We ran DFT-r2SCAN on tetragonal VRh2O6 (P42/mnm) and found that its total magnetic moment is 0.84 μB/formula unit. We ran r2SCAN+U on CaMnO3 (R-3) and found that its total magnetic moment is 0.00 μB/formula unit. We ran r2SCAN+rVV10 on CuAu-ordered AlGaAs2 (P-4m2) and found that its total magnetic moment is 0.00 μB/formula unit. When monoclinic ZnCr2Ti2Si7 (C2/c) is calculated with DFT-r2SCAN, the total magnetic moment is 0.00 μB/formula unit. When triclinic Mg3La2SrSb2O12 (P1) is calculated with r2SCANh, the total magnetic moment is 0.00 μB/formula unit. When K3PdH5 (P4/mbm) is calculated with DFT-r2SCAN, the total magnetic moment is 0.00 μB/formula unit. When orthorhombic Ni2Sr3O5 (Immm) is calculated with PBE+U (remark: other calculations of this phase find no net moment), the total magnetic moment is 1.98 μB/formula unit. We ran DFT-r2SCAN on hexagonal Sn16Cu17 (P-6m2) and found that its total magnetic moment is 0.00 μB/formula unit.